cubic antiperovskite Ca3SnO by optB86b-vdW -> unit cell volume 110.3 Å³, number of formula units Z 1, volume per atom 22.06 Å³
monoclinic CaS3O10 (P2_1/c) by r2SCAN -> unit cell volume 770.6 Å³, number of formula units Z 4, volume per atom 13.76 Å³